We ran GGA-PBE on Mo2TiSi2C5 in R3m and found that its volume of the conventional unit cell (hexagonal axes) is 357.6 Å³ and its number of atoms in the cell is 30.

When the neodymium rhodium silicide NdRh2Si2 in I4/mmm is calculated with r2SCAN meta-GGA, the conventional cell volume is 169.4 Å³ and the number of atoms in the cell is 10.

When the zinc tin antimonide ZnSnSb2 in I-42d is calculated with PET-OMat-S (machine-learned potential), the volume of the conventional unit cell is 525.1 Å³ and the number of atoms in the cell is 16.

We ran optPBE-vdW on the Mn-Fe-Al compound MnFe3Al4 in P4/mmm and found that its conventional cell volume (Z = 1) is 97.55 Å³.